* NbNi2Cu in P4/mmm: DFT (PBEsol) conventional cell volume 50.02 Å³, number of atoms in the cell 4